{"compound": "LiCuAg₃Zn₄ intermetallic", "space_group": "Imm2", "method": "r²SCAN", "d_max from Li to its first coordination shell [Å]": 2.813}